DFT results

Compound & Symmetry & System & Theory & Remark & Result \\
\hline
Bi₂Ge₂O₇ & C2/m, No. 12 & - & HSE06 & - & minimum direct CB1–CB2 splitting near the CBM (HSE06, up to 5 eV) 1.55 eV \\
Al₄Pt₅Rh₂La & I4/mmm, No. 139 & - & r2SCAN & - & cell volume per atom 15.5 Å³/atom \\
TiO & P63/mmc & - & r²SCAN+U with the gap of HSE06, with independent particles & - & film extinction coefficient at 365 nm 2.01; refractive index n of the film at 365 nm 2.30 \\
Ba2Mg6Si2Ge & Cm & - & r2SCAN & - & density of states within about 0.4 eV of the Fermi energy 0.359 states/eV per atom \\
MgS0.9375Te0.0625/Zn0.3125Cd0.6875S0.625Se0.3125Te0.0625 on CdS(001) & - & - & HSE06 + spin-orbit coupling & - & conduction band offset (Zn₀.₃₁₂₅Cd₀.₆₈₇₅S₀.₆₂₅Se₀.₃₁₂₅Te₀.₀₆₂₅ relative to MgS₀.₉₃₇₅Te₀.₀₆₂₅) -1.172 eV; valence band offset (MgS₀.₉₃₇₅Te₀.₀₆₂₅ relative to Zn₀.₃₁₂₅Cd₀.₆₈₇₅S₀.₆₂₅Se₀.₃₁₂₅Te₀.₀₆₂₅) -0.614 eV; calculated E_g(MgS₀.₉₃₇₅Te₀.₀₆₂₅) 3.530 eV; calculated E_g(Zn₀.₃₁₂₅Cd₀.₆₈₇₅S₀.₆₂₅Se₀.₃₁₂₅Te₀.₀₆₂₅) 1.743 eV \\
BiLuO₃ & R3c, No. 161 & - & Boltzmann equation in r²SCAN & - & fractional contribution of intermode tunnelling to κ_ph at room temperature from the phonon Boltzmann equation in r2SCAN 10.50 %; κ_ph anisotropy ratio (max/min, 300 K, r2SCAN-BTE) 1.02; lattice thermal conductivity along the least conductive direction at room temperature (r2SCAN) 3.51 W/m-K; average phonon linewidth-to-frequency ratio at room temperature from the Boltzmann transport equation with r2SCAN 4.12 %; directionally averaged lattice thermal conductivity κ_L at room temperature from the r2SCAN phonon BTE 3.53 W/m-K \\
Tl2HgBr4 & C2/m & (100) surface, 11.8 Å film & HSE06 & - & surface EA 3.54 eV \\
SrMnRhGe2 & I-4m2 & - & r2SCAN & metallic, and in good metals electrons carry most of the heat & Pugh's ductility index (B/G) 1.57; v_l 4.63 km s⁻¹; transverse wave speed c_T 2.71 km s⁻¹; mean sound speed 3.01 km s⁻¹; T_Debye 334 K; minimum lattice thermal conductivity 0.78 W/m-K \\
Ga₆Sc₂Ca & Immm, No. 71 & - & r2SCAN & - & absorptive part of the interband relative permittivity at 3 eV 19; absorptive part of the interband relative permittivity at 5 eV 8.3 \\
L10 CuNi & - & - & r2SCAN & - & mean atoms-in-molecules (AIM) charge on Ni -0.04 e; mean atoms-in-molecules (AIM) charge on Cu 0.04 e \\
SnPuNa₂Te₄ & P2/m, No. 10 & - & r²SCAN+rVV10 & - & Drude plasma frequency 1.88 eV; root-mean-square Fermi velocity 3.40 ×10⁵ m/s; product of resistivity and mean free path 50.1 ×10⁻¹⁶ Ω m²; lowest free-carrier plasma energy 1.23 eV; max. plasma freq. 2.28 eV; ρλ product along the best axis 34.9 ×10⁻¹⁶ Ω m² \\
CuRhZrSi₂ & I4̄m2, No. 119 & - & HSE06 & - & calculated band gap 0.00 eV \\